Simulation summary

Within PET-OMat-S (machine-learned potential), ZrRuAg2 [#123] is found to have a volume of the unit cell (Z = 1) of 68.78 Å³.
Within BEEF-vdW, LiZrCu4 [#216] is found to have a cell volume V of 348.1 Å³ and a number of atoms in the cell of 24.
Zn3As2 [Pn-3m] was studied in PET-OMAD-S (machine-learned potential), where its volume of the conventional unit cell (10 atoms) equals 199.6 Å³ and its volume per atom equals 19.96 Å³.
MgZr3 [P-6m2] was studied in DFT-PBEsol, where its unit-cell volume (Z = 1) equals 89.28 Å³.
Within DFT-PBEsol, Sc3Sb2Se [#164] is found to have a volume of the unit cell (6 atoms) of 136.7 Å³.
Within r2SCAN+U, MgNiO2 [Fd-3m] is found to have a cell volume V of 590.1 Å³ and a number of atoms in the cell of 64.
Fe6GaAl5 [Cmmm] was studied in DFT-r2SCAN, where its unit-cell volume (24 atoms) equals 306.7 Å³.
KSmMo2O8 [#82] was studied in DFT-r2SCAN, where its volume of the unit cell equals 337.0 Å³ and its number of formula units Z equals 2.
Within DFT-PBE, MgCdSe2 [#160] is found to have a unit cell volume (hexagonal axes) of 338.8 Å³ and a number of formula units Z of 3.
HgZnS2 [R3m] was studied in DFT-r2SCAN, where its unit cell volume (hexagonal axes) equals 271.2 Å³ and its number of atoms in the cell equals 12.
Cs2AgLaCl6 [#225] was studied in r2SCAN+rVV10, where its unit-cell volume equals 1289 Å³ and its number of formula units Z equals 4.
Within DFT-r2SCAN, WCu [#123] is found to have a unit cell volume of 27.47 Å³, a number of formula units Z of 1 and a volume per atom of 13.74 Å³.
Sn4PbSiN2 [#10] was studied in WC, where its conventional cell volume equals 160.0 Å³ and its number of formula units Z equals 1.
cubic Laves phase HfV2 was studied in DFT-PBEsol, where its unit cell volume equals 376.0 Å³ and its number of atoms in the cell equals 24.
Within r2SCANh, LiBeSb [#186] is found to have a unit-cell volume (Z = 2) of 101.0 Å³.
Within DFT-HSE06, TiV3Co4Ge4 [#6] is found to have a cell volume (Z = 1) of 151.4 Å³.
Within GFN1-xTB (tight binding), InAl3P2As2 [#6] is found to have a unit cell volume (8 atoms) of 180.6 Å³.
SrNiSi2 [#11] was studied in DFT-PBEsol, where its unit-cell volume (Z = 2) equals 142.3 Å³.
AgAlO2 [#166] was studied in DFT-PBE, where its unit-cell volume (hexagonal axes) equals 129.9 Å³ and its number of atoms in the cell equals 12.
ordered Ge0.75Si0.25 [#12] was studied in PET-OMAD-S (machine-learned potential), where its volume of the unit cell (16 atoms) equals 351.6 Å³ and its volume per atom equals 21.97 Å³.
Mg3HfCu8 [#156] was studied in DFT-r2SCAN, where its unit cell volume (Z = 1) equals 168.7 Å³.
Within PET-OMAD-S (machine-learned potential), hexagonal close-packed Zn is found to have a unit cell volume (2 atoms) of 28.32 Å³.
Within MACE-MPA-0 (machine-learned potential), Ba2N6BrCl [#6] is found to have a volume of the unit cell of 209.8 Å³, a number of formula units Z of 1 and a volume per atom of 20.98 Å³.
Within MACE-MPA-0 (machine-learned potential), MnFe5Ni [#160] is found to have a cell volume V (hexagonal axes) of 238.5 Å³ and a number of formula units Z of 3.
Within PBE+D3(BJ), ilmenite-type MgSiO3 is found to have a unit cell volume (hexagonal axes, 30 atoms) of 265.1 Å³ and a volume per atom of 8.835 Å³.
Within DFT-r2SCAN, Zn4Ag4Bi3Sb [#107] (remark: doubtful: it relaxed to a cell whose proportions differ from the given one's by over 8%) is found to have a conventional cell volume of 513.1 Å³ and a number of formula units Z of 2.
Within PET-OMAD-S (machine-learned potential), TiMo2SiC2 [#194] is found to have a unit-cell volume of 138.0 Å³, a number of formula units Z of 2 and a volume per atom of 11.50 Å³.
Within DFT-PBEsol, Fe6Co5Pd [#47] is found to have a unit-cell volume of 136.6 Å³ and a number of atoms in the cell of 12.
Cu2InN [#63] was studied in PET-MAD-S 1.6 (machine-learned potential), where its conventional cell volume (16 atoms) equals 266.6 Å³.
Within DFT-HSE06, Mg3Zr2TiN6 [C2/m] is found to have a cell volume V (24 atoms) of 259.8 Å³.
PbAsO2I [Cmcm] was studied in DFT-PBEsol, where its unit cell volume (20 atoms) equals 407.5 Å³ and its volume per atom equals 20.37 Å³.
SrP [#189] was studied in DFT-r2SCAN, where its volume of the unit cell (12 atoms) equals 341.9 Å³ and its volume per atom equals 28.49 Å³.